Computed values

DFT (r2SCAN) run on Cu2HgSiS4 in I-42m finished: ∂P_a/∂T at constant strain at 300 K = 2.5 MPa/K, b-axis thermal pressure coefficient at 300 K = 2.5 MPa/K, ∂P_c/∂T at constant strain at 300 K = 2.3 MPa/K
DFT (r2SCAN) run on eta-Zn2Mg finished: ∂P_a/∂T at constant strain at 300 K = 4.6 MPa/K, b-axis thermal pressure coefficient at 300 K = 4.6 MPa/K, ∂P_c/∂T at constant strain at 300 K = 4.6 MPa/K
r2SCAN+rVV10 run on In2Ba4Te2S5 in P4/mbm, tetragonal finished: ∂P_a/∂T at constant strain at 300 K = 1.8 MPa/K, b-axis thermal pressure coefficient at 300 K = 1.8 MPa/K, ∂P_c/∂T at constant strain at 300 K = 1.7 MPa/K
DFT (r2SCAN) run on TiS in P-6m2, hexagonal finished: ∂P_a/∂T at constant strain at 300 K = 3.5 MPa/K, b-axis thermal pressure coefficient at 300 K = 3.5 MPa/K, ∂P_c/∂T at constant strain at 300 K = 4.2 MPa/K
r2SCAN+U run on Ni5Sr6O15 in R32, rhombohedral finished: ∂P_a/∂T at constant strain at 300 K = 3.9 MPa/K, b-axis thermal pressure coefficient at 300 K = 3.9 MPa/K, ∂P_c/∂T at constant strain at 300 K = 4.2 MPa/K
DFT (r2SCAN) run on orthorhombic MgGeN2 finished: ∂P_a/∂T at constant strain at 300 K = 2.1 MPa/K, b-axis thermal pressure coefficient at 300 K = 2.5 MPa/K, ∂P_c/∂T at constant strain at 300 K = 1.8 MPa/K
DFT (r2SCAN) run on orthorhombic perovskite ScYO3 finished: ∂P_a/∂T at constant strain at 300 K = 4.3 MPa/K, b-axis thermal pressure coefficient at 300 K = 2.8 MPa/K, ∂P_c/∂T at constant strain at 300 K = 4.9 MPa/K